Q: What does r²SCAN give for Pb4OSe3 (Pmmn)?
A: The density is 7.99 g/cm^3, the decomposition energy (negative if stable) is 50 meV/atom and the cohesive energy per atom is 3.48 eV atom⁻¹.

Task: estimate the LAK result for ScKTe2 (R-3m).
Answer: average electron effective mass 0.71 m_0

Q: What does GGA-PBEsol give for AlGaInAs3 (P3m1)?
A: The unit cell dimension a is 4.110 angstrom, the c is 10.07 angstrom, the density is 4.918 g/cm^3 and the mean nearest-neighbour (NN) spacing is 2.479 angstrom.

Q: What does HSE give for barite-type plumbous sulfate?
A: The calculated band gap E_g is 5.59 eV.

Task: estimate the HSE result for Sr(OH)2 (strontium dihydroxide) (P-3m1).
Answer: calculated E_g (direct) 5.67 eV

Task: estimate the HSE result for Pb3CaI8 (R-3m).
Answer: calculated E_g (direct) 3.03 eV

Task: estimate the r2SCAN+rVV10 result for CdI (P-3m1).
Answer: enthalpy of formation -0.48 eV atom⁻¹

Task: estimate the PET-OMat-S (machine-learned potential) result for the (11-20) surface of GaAlN2 (P3m1) (6.3 Å film).
Answer: γ_surf 1.93 J m-2

Task: estimate the r2SCAN+D3 result for Ce3LaO4Cl4 (P4mm).
Answer: density 5.58 g/cm^3 and decomposition energy (negative if stable) 15 meV/atom

Q: What does the learned potential PET-OMATPES, at its own relaxed structure and not DFT's give for TiNiBaS3 (Cmcm)?
A: The volume after relaxation with a machine learning potential is 19.43 A^3/atom, the MLFF-predicted E_form after MLFF relaxation is -1.623 eV atom⁻¹ and the ML-potential decomposition energy (negative if stable, all structures relaxed with the same potential) is 22 meV/atom.

Task: estimate the r2SCAN+rVV10 result for Ir3SbS7 (R3).
Answer: density 7.82 g/cm^3 and cohesive energy per atom 4.75 eV atom⁻¹

Task: estimate the GGA-PBEsol result for ordered Cd0.5Zn0.5S (P-4m2).
Answer: hole eff. mass (directional harmonic avg.) 0.311 m_0

Task: estimate the DD-RSH-CAM with spin-orbit coupling result for Zn2CaAsP (P3m1).
Answer: calculated band gap E_g 1.35 eV

Task: estimate the r2SCAN+rVV10 result for Rb2TeSe4 (C2/m).
Answer: Fröhlich polaron coupling constant α_e of conduction-band electrons 1.80, E_b of the large electron polaron 32.0 meV, mean longitudinal optical phonon energy ħω_LO 17 meV and static relative permittivity ε_s entering the polaron model 14.3

Q: What does r2SCAN, of the electrons alone, at long wavelengths give for TlSeCN (Pbcm)?
A: The Δn is 0.273 and the index of refraction is 2.226.

Q: What does r²SCAN give for AlCd2KO4 (I-42m)?
A: The enthalpy of formation is -1.96 eV atom⁻¹.

Task: estimate the r²SCAN result for SrCoZnIn4 (P4/mmm).
Answer: bulk modulus B_0 50 GPa

Task: estimate the r2SCAN+U result for SrMoF4 (I4/mcm).
Answer: average volume per atom 15.9 A^3/atom

Q: What does r²SCAN give for ordered Rb0.8K0.2F (I4/m)?
A: The self-trapped hole (STH) level above E_v is 4.32 eV and the E_ST (hole) is 1.22 eV.

Task: estimate the GGA-PBE result for BaSnS2O8 (P-3) (no spin).
Answer: calculated E_g (direct) 4.00 eV

Q: What does PET-OMat-S (machine-learned potential) give for Sr4SiIBr3 (P-43m)?
A: The lowest zone-center optical phonon frequency (negative if imaginary) is 43.92 1/cm.

Q: What does the Bethe-Salpeter equation (on r2SCAN's bands) give for LiBO2 (lithium metaborate) (Pna2_1)?
A: The S_1 exciton binding energy (BSE) is 1.429 eV, the energy offset ΔE of the lowest optically bright exciton from the lowest singlet state is 195 meV, the offset above S_1 of the lowest singlet exciton that is not optically dark is 195 meV and the E(S_1) − E(T_1) is 249.5 meV.

Task: estimate the a study of an altermagnet's splitting in HSE06 (with r2SCAN's k-mesh correction) result for CaGeIrO5 (C2/c).
Answer: average altermagnetic spin splitting (HSE06) 0.050 eV

Q: What does GGA-PBEsol give for B4PAsSb2 (I-42m)?
A: The average electron effective mass is 0.30 m_0.